Simulation summary

With PET-OMat-S (machine-learned potential), we obtain for Ti4CrCu3 (P4/mmm) (remark: without LO-TO splitting) a top optical phonon of 271 cm⁻¹.
With PET-OMat-S (machine-learned potential), we obtain for orthorhombic HfScSi (Ima2) (remark: without LO-TO splitting) a top optical phonon of 307 cm⁻¹.
With PET-OMat-S+D3(BJ) (machine-learned potential), we obtain for monoclinic Y<sub>2</sub>In<sub>2</sub>Se<sub>5</sub>S (Cm) (remark: without LO-TO splitting) a top optical phonon of 280 cm⁻¹.
Calculations on orthorhombic LuInSe<sub>2</sub> (Amm2) with SevenNet-0 (machine-learned potential) (remark: doubtful: it relaxed to a cell whose proportions differ from the given one's by over 8%; without LO-TO splitting) yield a top optical phonon of 133 cm⁻¹.
With HSE06, we obtain for Nb2Pd (I4/mcm) (remark: without LO-TO splitting) a top optical phonon of 316 cm⁻¹.
With r2SCAN+rVV10, we obtain for tetragonal Cs2PdI2Cl4 (I4/mmm, No. 139) (remark: without LO-TO splitting) a top optical phonon of 335 cm⁻¹.
Calculations on tetragonal Ti<sub>2</sub>MnFeIr<sub>2</sub>Al<sub>2</sub> (P-4m2) with PET-OMat-S (machine-learned potential) (remark: without LO-TO splitting) yield a top optical phonon of 377 cm⁻¹.
Calculations on triclinic Ca<sub>2</sub>Bi<sub>10</sub>O<sub>17</sub> (P1) with r2SCAN+rVV10 (remark: without LO-TO splitting) yield a top optical phonon of 673 cm⁻¹.
With HSE06+D3, we obtain for Ga2TeS (P63mc) (+2.4% biaxial strain in the (0001) plane, other dimensions held) (remark: without LO-TO splitting) a top optical phonon of 301 cm⁻¹.
With r2SCAN+U+rVV10, we obtain for orthorhombic KMnBr<sub>3</sub> (Pnma) (remark: without LO-TO splitting) a top optical phonon of 226 cm⁻¹.
Calculations on tetragonal Ti<sub>4</sub>NbCo (P4/mmm) (shear strain of +6.75% between the [001] and [100] directions) with MACE-MPA-0 (machine-learned potential) (remark: without LO-TO splitting) yield a top optical phonon of 261 cm⁻¹.
With r2SCAN, we obtain for SrGeO4H2 (I-42d) (remark: has imaginary modes; without LO-TO splitting) a top optical phonon of 1415 cm⁻¹.
With r2SCAN, we obtain for antiperovskite Gd<sub>3</sub>AlC ((001) in-plane biaxial strain of -2.4%) (remark: without LO-TO splitting) a top optical phonon of 312 cm⁻¹.
Calculations on trigonal CoAu<sub>2</sub>In<sub>2</sub> (P3m1) with HSE06 (remark: doubtful; without LO-TO splitting) yield a top optical phonon of 185 cm⁻¹.
Calculations on K2CuTaSe4 (Fddd) with r2SCAN+rVV10 (remark: without LO-TO splitting) yield a top optical phonon of 295 cm⁻¹.
With PBEsol, we obtain for cubic AcSCl (F-43m) ((111) biaxial strain, ε<sub>∥</sub> = +1%, ε<sub>⊥</sub> = 0) (remark: without LO-TO splitting) a top optical phonon of 216 cm⁻¹.
Calculations on rhombohedral LaZnAsO (R-3m) with MACE-MPA-0 (machine-learned potential) (remark: without LO-TO splitting) yield a top optical phonon of 390 cm⁻¹.
Calculations on monoclinic KV<sub>3</sub>O<sub>8</sub> (P2<sub>1</sub>/m) with r2SCAN (remark: without LO-TO splitting) yield a top optical phonon of 1053 cm⁻¹.
With r2SCAN, we obtain for monoclinic Cs<sub>2</sub>RbFe(CN)<sub>6</sub> (P2<sub>1</sub>/c) (remark: without LO-TO splitting) a top optical phonon of 2178 cm⁻¹.
With PET-OMAD-S (machine-learned potential), we obtain for cubic SrAgRhH<sub>6</sub> (F-43m) (remark: without LO-TO splitting) a top optical phonon of 1893 cm⁻¹.
Calculations on β-YAl3 (R-3m) with r2SCAN (remark: without LO-TO splitting) yield a top optical phonon of 317 cm⁻¹.
Calculations on monoclinic Cs<sub>3</sub>RbPd<sub>2</sub>Te<sub>4</sub> (C2) (pressurized to 4 GPa) with PBEsol (remark: without LO-TO splitting) yield a top optical phonon of 222 cm⁻¹.
Calculations on orthorhombic GaBiO<sub>4</sub> (Cmmm) (shear strain of +2.25% between the [100] and [001] directions) with r2SCAN (remark: without LO-TO splitting) yield a top optical phonon of 706 cm⁻¹.
With PBEsol, we obtain for cubic K<sub>2</sub>SnNbO<sub>6</sub> (Fm-3m) (remark: without LO-TO splitting) a top optical phonon of 816 cm⁻¹.
With PBEsol, we obtain for rhombohedral RaIn<sub>2</sub>H<sub>6</sub> (R3m) (remark: without LO-TO splitting) a top optical phonon of 1627 cm⁻¹.
Calculations on tetragonal PbCdF<sub>4</sub> (P4/mmm) with PBEsol (remark: without LO-TO splitting) yield a top optical phonon of 368 cm⁻¹.
Calculations on tetragonal Sc<sub>2</sub>Ir<sub>3</sub>PdSi<sub>4</sub> (P-4m2) with r2SCAN (remark: without LO-TO splitting) yield a top optical phonon of 488 cm⁻¹.
Calculations on trigonal Tl<sub>2</sub>Te (P-3m1) with PET-OMat-S (machine-learned potential) (remark: without LO-TO splitting) yield a top optical phonon of 73 cm⁻¹.
With r2SCAN, we obtain for orthorhombic Mg<sub>3</sub>(BO<sub>3</sub>)<sub>2</sub> (Pnnm) (remark: without LO-TO splitting) a top optical phonon of 1327 cm⁻¹.
Calculations on monoclinic KNa<sub>2</sub>TlBrCl<sub>3</sub> (Pm) with SevenNet-0 (machine-learned potential) (remark: without LO-TO splitting) yield a top optical phonon of 154 cm⁻¹.
Calculations on ZrSiTe (P4/nmm) with r2SCAN+rVV10 (remark: without LO-TO splitting) yield a top optical phonon of 336 cm⁻¹.
With vdW-DF2, we obtain for LaSn2 (P-3m1) (on the lattice of SrSn2) (remark: without LO-TO splitting) a top optical phonon of 101 cm⁻¹.